When rhombohedral CaCoIr₂Ga₄ (space group R3̄m) is calculated with r2SCAN, the principal component of the electric field gradient at the calcium site is -0.38 ×10²¹ V/m², the size of the Ca NMR quadrupolar coupling CQ is 0.373 MHz, the highest NQR transition frequency for Ca is 0.080 MHz, the principal component of the electric field gradient at the cobalt site is 0.46 ×10²¹ V/m² and the electric field gradient asymmetry η at the cobalt nucleus is 0.68.